Computed values

| Formula | Space group | System | Theory | Remark | Calculated VBM–CBM gap [eV] |
|---|---|---|---|---|---|
| Na2ZrCl6 | Pnnm, orthorhombic | - | HSE06 | - | 4.8 |
| NbSe2I2 | C2/m, monoclinic | - | HSE06 | - | 1.7 |
| ordered Sn0.2Si0.8C | P3m1, trigonal | +2% uniaxial strain along [0001], other dimensions held | HSE06@PBE | - | 1.7 |
| TmLuF6 | P-6, hexagonal | - | HSE06 | 4f levels left out | 10.2 |